Simulation summary

We ran r²SCAN on CsScHfO4 [P21/m] and found that its volume of the unit cell (14 atoms) is 250.6 Å³. When Sr5Te3SSe [Cm] is calculated with rMS-RPBEl, the unit cell volume is 711.1 Å³ and the number of atoms in the cell is 20. When Mn4CdO8 [R-3m] is calculated with PBE+U, the unit cell volume (hexagonal axes, 39 atoms) is 517.1 Å³. We ran r²SCAN on KLaO2 [R-3m] and found that its unit-cell volume (hexagonal axes) is 222.5 Å³ and its number of atoms in the cell is 12. We ran PBE0-1/3 on In2SnSe [I-42d] and found that its cell volume (16 atoms) is 520.4 Å³. We ran r²SCAN on PuPtIn [P-62m] and found that its conventional cell volume (Z = 3) is 202.0 Å³. We ran r²SCAN on PdCoIn4 [P4/mmm] and found that its conventional cell volume is 123.2 Å³ and its number of atoms in the cell is 6. When Cd5HgSe6 [P31m] is calculated with PET-OMAD-S+D3(BJ) (machine-learned potential), the volume of the unit cell is 328.2 Å³ and the number of formula units Z is 1. When Ag3In2GaO6 [C2/m] is calculated with PBEsol, the conventional cell volume (Z = 2) is 328.4 Å³. When Sr2Ca2MgCdP4 [Cm] is calculated with r²SCAN, the volume of the unit cell (20 atoms) is 500.3 Å³. When Al5AsSb4 [R3m] is calculated with r²SCAN, the conventional cell volume (hexagonal axes) is 845.6 Å³ and the number of formula units Z is 3. When PtCuZn3 [C2/c] is calculated with PET-OMat-S (machine-learned potential), the unit cell volume is 280.3 Å³, the number of formula units Z is 4 and the volume per atom is 14.01 Å³. When TlGa2AlAs4 [I-4] is calculated with r²SCAN, the unit cell volume (Z = 2) is 391.5 Å³ and the volume per atom is 24.47 Å³. When BaB6 [Pm-3m] is calculated with MACE-MPA-0 (machine-learned potential), the unit cell volume is 76.81 Å³ and the number of atoms in the cell is 7. When AmOCl (americium oxychloride) [P4/nmm] is calculated with HSE06, the unit cell volume (6 atoms) is 110.2 Å³. We ran SevenNet-0 (machine-learned potential) on TaP (tantalum phosphide) [P-6m2] and found that its volume of the conventional unit cell is 31.82 Å³ and its number of formula units Z is 1.